Computed values

With rVV10, we obtain for ordered Ge0.5Sn0.5STe (P3m1) a unit cell volume of 160.5 Å³ and a number of atoms in the cell of 6.
With r2SCAN, we obtain for Sc3AlB (scandium aluminum boride) (Pm-3m) a unit cell volume of 100.2 Å³ and a number of atoms in the cell of 5.
Calculations on lithium thioantimonate (Li3SbS4) (I-42m) with PBEsol yield a unit cell volume (Z = 2) of 341.6 Å³.
Calculations on lithium orthotitanate (Li4TiO4) (Cmcm) with r²SCAN+rVV10 yield a unit cell volume (36 atoms) of 351.7 Å³.
With LDA, we obtain for CaAuP (calcium gold phosphide) (P6_3/mmc) a unit cell volume of 117.3 Å³ and a number of atoms in the cell of 6.
Calculations on intermetallic CaBi2 (Cmcm) with PBEsol yield a unit cell volume of 358.4 Å³ and a number of formula units Z of 4.
With PBEsol, we obtain for Fr2PdF6 (Fm-3m) a unit cell volume of 757.6 Å³ and a number of formula units Z of 4.
Calculations on Li3MgBeAl7Sb4Te8 (P1) with r²SCAN+rVV10 yield a unit cell volume (24 atoms) of 697.7 Å³ and a volume per atom of 29.07 Å³.
With MACE-MPA-0 (machine-learned potential), we obtain for Ca2Ti2S3O3 (Fmm2) a unit cell volume (Z = 4) of 653.3 Å³.
With GAM, we obtain for intermetallic La3Pt2CuIn3 (P-62m) a unit cell volume (9 atoms) of 226.2 Å³ and a volume per atom of 25.14 Å³.
Calculations on ordered Mg0.5Cd0.5Se (I-42d) with SOGGA yield a unit cell volume (16 atoms) of 430.7 Å³.
With r2SCAN, we obtain for Ca4GeS5 (I4) a unit cell volume of 456.4 Å³ and a number of atoms in the cell of 20.
Calculations on apatite calcium fluoride phosphate with BLYP yield a unit cell volume (Z = 2) of 555.2 Å³.
With r²SCAN+rVV10, we obtain for CsBaP (cesium barium phosphide) (P6_3/mmc) a unit cell volume of 202.9 Å³ and a number of formula units Z of 2.
With vdW-DF3-opt2, we obtain for YSc4GaN6 (Pmmm) a unit cell volume of 139.5 Å³, a number of atoms in the cell of 12 and a volume per atom of 11.63 Å³.
Calculations on intermetallic SrRhSn (P4/nmm) with r²SCAN+rVV10 yield a unit cell volume (6 atoms) of 152.2 Å³.
Calculations on KAuTe2 (potassium gold telluride) (P4/mbm) with r2SCAN yield a unit cell volume of 273.0 Å³ and a number of formula units Z of 2.
With optB88-vdW, we obtain for ScAlIn (F-43m) a unit cell volume of 279.9 Å³ and a number of atoms in the cell of 12.
With PET-MAD-S 1.6 (machine-learned potential), we obtain for intermetallic CuZr (Cm) a unit cell volume of 279.2 Å³, a number of formula units Z of 8 and a volume per atom of 17.45 Å³.
Calculations on intermetallic TiMo4Fe3 (R-3m) with PBEsol yield a unit cell volume (hexagonal axes) of 325.7 Å³, a number of formula units Z of 3 and a volume per atom of 13.57 Å³.
Calculations on Sm3Cu4Sn4 (Immm) with r2SCAN yield a unit cell volume (Z = 2) of 466.8 Å³ and a volume per atom of 21.22 Å³.
With HSE06, we obtain for ordered W0.5Mo0.5Si1.75Ge0.25 (I4mm) a unit cell volume (24 atoms) of 323.8 Å³.
Calculations on Ba4Ca5Se3Te6 (C2) with HSE06 yield a unit cell volume of 1266 Å³, a number of formula units Z of 2 and a volume per atom of 35.18 Å³.
With PBEsol, we obtain for intermetallic BaMgAg (Fmmm) a unit cell volume (Z = 8) of 722.9 Å³.